DFT results

Q: What does r²SCAN with HSE06 band edges give for an O self-interstitial (O(i)) in TiO2-II (Pbcn, No. 60)?
A: The (0/2+) transition level above the valence band is 1.21 eV, the (0/2+) transition level below the conduction band is 2.98 eV, the (2−/0) transition level above the valence band is 2.35 eV and the (2−/0) transition level below the conduction band is 1.85 eV.

Task: estimate the HSE06 result for substitutional Fe on the In site (Fe(In)) in CuAu-ordered AlInAs2 (P-4m2, No. 115).
Answer: (−/0) acceptor level above the valence band 0.55 eV and (−/0) acceptor level below the conduction band 0.98 eV

Q: What does HSE06 give for Sn on In's site in Cu2HgIn2S5 (Cm) (site 2a at 0.59 0 0.61)?
A: The (0/+) donor level above the valence band is 0.74 eV and the (0/+) donor level below the conduction band is 0.00 eV.

Q: What does r²SCAN with HSE06 band edges give for Ti vacancy in Bi2Ti4O11 (C2/m) (site 4i at 0.12 0 0.53) (remark: By its imaginary polar vibration the perfect crystal would distort at 0 K, and these numbers are for the undistorted form)?
A: The (+/2+) double donor level above the valence band is 0.86 eV, the (+/2+) double donor level below the conduction band is 2.67 eV, the (0/+) donor level above the valence band is 0.92 eV, the (0/+) donor level below the conduction band is 2.61 eV, the (4−/0) transition level above the valence band is 1.12 eV and the (4−/0) transition level below the conduction band is 2.40 eV.